- Cs3 Rb1 S8 W2 in P-3m1: r²SCAN+rVV10 electron effective mass in the ab plane 1.4 m_0, m$_e$* along c 2.4 m_0
- Ba1 Ir1 O8 V2 in P-3: DFT (r2SCAN) electron effective mass in the ab plane 8.3 m_0
- C$_7$H$_7$CeN$_2$O$_8$ in P-1: r²SCAN+rVV10 effective electron mass at 4° to the a direction 3.0 m_0, electron effective mass at 8° from the normal to the ab plane 16 m_0, effective electron mass along a direction 12° from [010] 43 m_0
- BaPr2PdO5 in P4/mbm: DFT (r2SCAN) electron effective mass in the ab plane 3.1 m_0, m$_e$* along c 3.7 m_0